DFT results

Formula; Symmetry; System; Method; Result
elpasolite Cs2KLuF6; -; -; r2SCAN; "energy above the convex hull 0.0 meV/atom; cohesive energy (E_coh) 4.77 eV per atom; D_calc 4.80 g/cm^3"
Cd2Ga2O5; #160; on the lattice of Zn2Ga2O5; HSE06; calculated smallest direct gap 1.911 eV
Fr2RbIrF6; #225; -; r2SCAN + SOC; "depth of the split-off band below the valence-band maximum 0.76 eV; valence-band spin-splitting energy 0.00 meV; linear-in-k valence-band spin-splitting parameter 0.00 eV Å; spin-orbit-induced spin splitting in the conduction band 0.00 meV; linear spin-splitting coefficient of the conduction band 0.00 eV Å"
ordered LiMg0.5Zn0.5N; #160; -; PBEsol; static dielectric constant 12.8
La2Se2HF; #187; -; BLYP; θD from the mean sound velocity 305.6 K
Mo2CSi; #25; -; PET-MAD-S 1.6 (machine-learned potential); bulk elastic modulus 231 GPa
BSeCl; Amm2; -1% uniaxial strain along [010]; r2SCAN+D3(BJ); lowest zone-center optical phonon frequency (negative if imaginary) 71.21 cm^-1
BiScO3 (010) [Cc]/La2O3 (110) [Ia-3]; -; -; r2SCAN+rVV10; "separation work 1.50 J m-2; shortest interfacial contact distance 2.03 Å"